Calculations on In2Pd4Sr3 [C2/m] with r2SCAN yield a volume of the conventional unit cell (18 atoms) of 452.3 Å³ and a volume per atom of 25.13 Å³.
With optB88-vdW, we obtain for S2SnZn [P-6m2] a volume of the conventional unit cell (8 atoms) of 225.7 Å³.